Computed values

PET-MAD, harmonic, on a structure that the potential relaxed and DFT didn't run on tetragonal Ta2MgN4 in P4_122 finished: upper-to-lower edge frequency ratio of the lowest phonon band gap (machine-learning potential, 1 if no gap) = 1.14, zero-point vibrational energy (ZPVE) from a machine-learning interatomic potential = 73.0 meV per atom, MLIP vibrational entropy S_vib at 298 K = 126.7 J/(mol K)
PET-MAD, harmonic, on a structure that the potential relaxed and DFT didn't run on trigonal Mg2Y2O5 in P-3m1 finished: upper-to-lower edge frequency ratio of the lowest phonon band gap (machine-learning potential, 1 if no gap) = 1, zero-point vibrational energy (ZPVE) from a machine-learning interatomic potential = 65.4 meV per atom, MLIP vibrational entropy S_vib at 298 K = 162.9 J/(mol K)
a learned potential, harmonic, on a structure that the potential relaxed and DFT didn't run on Ruddlesden-Popper Sr2TiO4 in I4/mmm finished: upper-to-lower edge frequency ratio of the lowest phonon band gap (machine-learning potential, 1 if no gap) = 1, zero-point vibrational energy (ZPVE) from a machine-learning interatomic potential = 57.1 meV per atom, MLIP vibrational entropy S_vib at 298 K = 156.1 J/(mol K) [measured: standard entropy = 163.72 J/(mol K) (298 K)]
a learned potential, harmonic, on a structure that the potential relaxed and DFT didn't run on rhombohedral Ga2MgSe2S2 in R-3m finished: upper-to-lower edge frequency ratio of the lowest phonon band gap (machine-learning potential, 1 if no gap) = 1.15, zero-point vibrational energy (ZPVE) from a machine-learning interatomic potential = 38.1 meV per atom, MLIP vibrational entropy S_vib at 298 K = 210.0 J/(mol K)